DFT results

## VMo₂Se₂Te₄ (P3m1), on the lattice of HfMo2Se2Te4
PBEsol+DMFT results
electronic specific-heat coefficient γ: 28.737 mJ/(mol K²)

## Co₈Al (I4/mmm)
PBEsol+DMFT results
electronic specific-heat coefficient γ: 134.73 mJ/(mol K²)

## HfTiAg2 (P21/m), 2 + 2 superlattice
PBEsol+DMFT results
electronic specific-heat coefficient γ: 3.896 mJ/(mol K²)

## Ca₄FeNi₂C₅ (C2/m), -3% biaxial strain in the (001) plane
PBEsol+DMFT results
remark: not the ground state
electronic specific-heat coefficient γ: 28.61 mJ/(mol K²)

## HfTaMo2C4 (Cmmm)
PBEsol+DMFT results
electronic specific-heat coefficient γ: 8.288 mJ/(mol K²)

## ZrMnSb (P4/nmm)
PBEsol+DMFT results
electronic specific-heat coefficient γ: 6.351 mJ/(mol K²)

## Co₂Ni₃Pt₅Cu₆ (P1)
PBEsol+DMFT results
electronic specific-heat coefficient γ: 135.34 mJ/(mol K²)

## CoSc2O (R-3m), -3% uniaxial strain along [0001], other dimensions held
PBEsol+DMFT results
electronic specific-heat coefficient γ: 7.636 mJ/(mol K²)

## C40 VSi₂
PBEsol+DMFT results
electronic specific-heat coefficient γ: 6.903 mJ/(mol K²)
observed: Sommerfeld coefficient = 6.06 mJ/(mol K²) (low-temperature specific heat)

## ZrCo₂As₂(100) slab (P4/nmm), 5.9 Å film
PBEsol+DMFT results
electronic specific-heat coefficient γ: 20.650 mJ/(mol K²)

## Pt₃Pd (P6₃/mmc)
PBEsol+DMFT results
electronic specific-heat coefficient γ: 18.044 mJ/(mol K²)

## CoCu4In (F-43m), +1.6% biaxial strain in the (001) plane
PBEsol+DMFT results
remark: doubtful: the result may have an error that comes from the set-up or the analysis
electronic specific-heat coefficient γ: 42.738 mJ/(mol K²)